Calculated properties

Crystal & Space group & Method & net magnetic moment μ [μB per atom] \\
\hline
Ni$_{5}$Ga & C2/m & r²SCAN & 0.38 \\